Calculations on triclinic NaYF4 in #1 with DFT (r2SCAN) yield a cell volume V (18 atoms) of 216.4 Å³.
Calculations on tetragonal Ca5Au4Pb in #123 with SevenNet-0 (machine-learned potential) yield a volume of the conventional unit cell of 255.9 Å³ and a number of formula units Z of 1.